Computed values

r²SCAN shifted to the HSE06 gap + spin-orbit coupling gives IrSF (#160) a RI (long-wavelength limit) of 2.77, an optical dielectric constant of 7.68, a refractive index n (λ = 589 nm) of 3.06, a long-wavelength Δn of 0.767, a birefringence at a wavelength of 589 nm of 1.015 and a direct absorption onset at α = 1 μm⁻¹ of 2.75 eV.

r²SCAN shifted to the HSE06 gap + spin-orbit coupling predicts that CaPbGa4O8 (Imm2) has a RI (long-wavelength limit) of 1.92, an optical dielectric constant of 3.69, a refractive index n (λ = 589 nm) of 1.97, a long-wavelength Δn of 0.021, a birefringence at a wavelength of 589 nm of 0.032 and a Vd of 24.

r²SCAN+rVV10 shifted to the HSE06 gap predicts that C13H18O3 (#4) has a RI (long-wavelength limit) of 1.67, an optical dielectric constant of 2.80, a refractive index n (λ = 589 nm) of 1.70, a long-wavelength Δn of 0.121, a birefringence at a wavelength of 589 nm of 0.135 and a Vd of 35.

r²SCAN shifted to the HSE06 gap gives K2PbZr3O8 (R3m) a RI (long-wavelength limit) of 1.92, an optical dielectric constant of 3.70, a refractive index n (λ = 589 nm) of 1.97, a long-wavelength Δn of 0.135, a birefringence at a wavelength of 589 nm of 0.147 and a Vd of 29.

r²SCAN shifted to the HSE06 gap gives TaUCsO6 (#74) a RI (long-wavelength limit) of 2.01, an optical dielectric constant of 4.03, a refractive index n (λ = 589 nm) of 2.07, a long-wavelength Δn of 0.022, a birefringence at a wavelength of 589 nm of 0.026 and a Vd of 23.

r²SCAN+rVV10 shifted to the HSE06 gap gives K4SiSe4 (#137) a RI (long-wavelength limit) of 1.96, an optical dielectric constant of 3.86, a refractive index n (λ = 589 nm) of 2.04, a long-wavelength Δn of 0.013, a birefringence at a wavelength of 589 nm of 0.015 and a Vd of 17.

r²SCAN+U shifted to the HSE06 gap gives Mn9P8O32 (#2) a RI (long-wavelength limit) of 2.38, an optical dielectric constant of 5.66, a refractive index n (λ = 589 nm) of 1.80, a long-wavelength Δn of 1.216, a birefringence at a wavelength of 589 nm of 0.114 and a direct absorption onset at α = 1 μm⁻¹ of 0.55 eV.

r²SCAN+rVV10 shifted to the HSE06 gap gives Cu2InGaTe4 (I-42m) a RI (long-wavelength limit) of 3.24, an optical dielectric constant of 10.5, a refractive index n (λ = 589 nm) of 3.77, a long-wavelength Δn of 0.123, a birefringence at a wavelength of 589 nm of 0.337 and a direct absorption onset at α = 1 μm⁻¹ of 0.90 eV.

r²SCAN+U shifted to the HSE06 gap predicts that Cr5O10P2 (#2) has a RI (long-wavelength limit) of 1.84, an optical dielectric constant of 3.37, a refractive index n (λ = 589 nm) of 1.87, a long-wavelength Δn of 0.052, a birefringence at a wavelength of 589 nm of 0.061 and a Vd of 30.

r²SCAN shifted to the HSE06 gap gives BiSm3O3 (#12) a RI (long-wavelength limit) of 3.05, an optical dielectric constant of 9.32, a refractive index n (λ = 589 nm) of 3.28, a long-wavelength Δn of 0.749, a birefringence at a wavelength of 589 nm of 0.548 and a direct absorption onset at α = 1 μm⁻¹ of 1.14 eV.

r²SCAN+rVV10 shifted to the HSE06 gap predicts that AgAuO2 (C2/m) has a RI (long-wavelength limit) of 2.86, an optical dielectric constant of 8.16, a refractive index n (λ = 589 nm) of 3.01, a long-wavelength Δn of 0.905, a birefringence at a wavelength of 589 nm of 1.120 and a direct absorption onset at α = 1 μm⁻¹ of 1.52 eV.

r²SCAN shifted to the HSE06 gap gives RaCs2P2O6 (#166) a RI (long-wavelength limit) of 1.68, an optical dielectric constant of 2.83, a refractive index n (λ = 589 nm) of 1.70, a long-wavelength Δn of 0.007, a birefringence at a wavelength of 589 nm of 0.006 and a Vd of 54.

r²SCAN shifted to the HSE06 gap gives VNpCdO6 (#15) a RI (long-wavelength limit) of 2.02, an optical dielectric constant of 4.08, a refractive index n (λ = 589 nm) of 2.08, a long-wavelength Δn of 0.295, a birefringence at a wavelength of 589 nm of 0.312 and a Vd of 22.

r²SCAN+U shifted to the HSE06 gap predicts that W3VCs2O12 (#166) has a RI (long-wavelength limit) of 2.21, an optical dielectric constant of 4.89, a refractive index n (λ = 589 nm) of 2.32, a long-wavelength Δn of 0.139, a birefringence at a wavelength of 589 nm of 0.170 and a direct absorption onset at α = 1 μm⁻¹ of 2.46 eV.

r²SCAN shifted to the HSE06 gap gives ScSe2 (#12) a RI (long-wavelength limit) of 2.99, an optical dielectric constant of 8.93, a refractive index n (λ = 589 nm) of 3.52, a long-wavelength Δn of 0.609, a birefringence at a wavelength of 589 nm of 0.909 and a direct absorption onset at α = 1 μm⁻¹ of 2.04 eV.

r²SCAN shifted to the HSE06 gap predicts that NbLi3O4 (#12) has a RI (long-wavelength limit) of 2.02, an optical dielectric constant of 4.09, a refractive index n (λ = 589 nm) of 2.08, a long-wavelength Δn of 0.260, a birefringence at a wavelength of 589 nm of 0.289 and a Vd of 27.